First-principles data

SnPb₇ [Pmm2, no. 25]
functional: MACE-MPA-0 (machine-learned potential)
unit cell volume: 333.4 Å³
number of atoms in the cell: 8
volume per atom: 41.67 Å³